Simulation summary

hexagonal ordered SrAgP₀.₅As₀.₅ (space group P6̄m2)
functional: optB86b-vdW
lowest Γ-point phonon frequency excluding acoustic modes (imaginary reported as negative): 58.03 cm-1

monoclinic LiSeSbS (space group Pm), on the lattice of LiSeAsS
functional: vdW-DF2
lowest Γ-point phonon frequency excluding acoustic modes (imaginary reported as negative): 89.37 cm-1

trigonal ScIn₂N₃ (space group P3̄m1), -0.5% biaxial strain in the (0001) plane
functional: r²SCAN
lowest Γ-point phonon frequency excluding acoustic modes (imaginary reported as negative): 110.9 cm-1
lattice thermal conductivity at 300 K, averaged over x, y and z: 13.06 W/(m·K)
κ_lat ⊥ c at 300 K: 13.69 W/(m·K)
κL,c(300 K): 11.80 W/(m·K)
κl,avg (300 K, no isotope scattering): 13.07 W/(m·K)

rhombohedral ordered Cd₀.₅Hg₀.₅Se₀.₅Te₀.₅ (space group R3m), +3% biaxial strain in the (0001) plane
functional: Stillinger-Weber (force field)
lowest Γ-point phonon frequency excluding acoustic modes (imaginary reported as negative): 32.78 cm-1